Computed values

According to r2SCAN+rVV10, monoclinic K3Np2PuS6 (C2/m, #12) has a ΔHf of -1.96 eV atom⁻¹.

According to SevenNet-l3i5 (machine-learned potential), Ba2Co3IrCu2 (Pm) has a ΔHf of 0.05 eV atom⁻¹.

According to DFT (r2SCAN), Li2Be2O3 (Cmc21) has a ΔHf of -2.45 eV atom⁻¹.

At the PET-OMat-S (machine-learned potential) level, tetragonal Ag2ZnSiTe4 (I-4, #82) shows a ΔHf of -0.20 eV atom⁻¹.

According to optB86b-vdW, rhombohedral RuCuAl4 (R-3m, #166) has a ΔHf of -0.26 eV atom⁻¹.

According to r2SCAN+rVV10, orthorhombic RbAg2AsS4 (I222, #23) has a ΔHf of -0.46 eV atom⁻¹.

According to hybrid DFT (HSE06), BaCu4Sb2 (R-3m) (remark: doubtful: it includes the strain energy of another functional's geometry) has a ΔHf of -0.39 eV atom⁻¹.

At the PET-MAD-S 1.6 (machine-learned potential) level, tetragonal Hf2ZrRh (P4/mmm, #123) shows a ΔHf of -0.47 eV atom⁻¹.

According to r2SCAN+U, monoclinic Fe21Ga9O40 (C2, #5) has a ΔHf of -1.79 eV atom⁻¹.

According to DFT (r2SCAN), hexagonal V4CoAuC2 (P-6m2, #187) has a ΔHf of -0.35 eV atom⁻¹.

According to DFT (r2SCAN), cubic Na10SrSn12 (I-43m, #217) has a ΔHf of -0.33 eV atom⁻¹.

At the DFT (r2SCAN) level, cubic BaCuIn3 (Pm-3m, #221) shows a ΔHf of -0.21 eV atom⁻¹.

At the r2SCAN+rVV10 level, triclinic BiSe2Br4 (P-1, #2) shows a ΔHf of -0.49 eV atom⁻¹.

At the rVV10 level, monoclinic LuClI2 (P21/m, #11) shows a ΔHf of -1.89 eV atom⁻¹.

According to DFT (PBEsol), CoAu5Al2Bi2 (P3m1) has a ΔHf of -0.02 eV atom⁻¹.

At the PET-OMat-S (machine-learned potential) level, Cu2CrSnSe4 (I-42m) shows a ΔHf of -0.25 eV atom⁻¹.

At the hybrid DFT (HSE06) level, CdSnGeZnO4 (Pm) shows a ΔHf of -1.15 eV atom⁻¹.

According to r2SCAN+rVV10, KCu2IBr2 (P21/m) has a ΔHf of -0.83 eV atom⁻¹.

At the r2SCAN-L level, trigonal AgCu3Ga2 (P3m1, #156) shows a ΔHf of 0.06 eV atom⁻¹.

According to DFT (r2SCAN), IrAlGe (F-43m) has a ΔHf of -0.50 eV atom⁻¹.

At the DFT (r2SCAN) level, orthorhombic Y5Ga2Ge2 (Cmce, #64) shows a ΔHf of -0.83 eV atom⁻¹.

According to rMS-RPBEl, orthorhombic Ga2AlN2Sb (Imm2, #44) (remark: doubtful: it includes the strain energy of another functional's geometry) has a ΔHf of -0.12 eV atom⁻¹.

According to hybrid DFT (HSE06), cubic TiNbMoPt (F-43m, #216) has a ΔHf of -0.50 eV atom⁻¹.

According to DFT (PBEsol), monoclinic Ti4MoWAl6 (C2/m, #12) has a ΔHf of -0.32 eV atom⁻¹.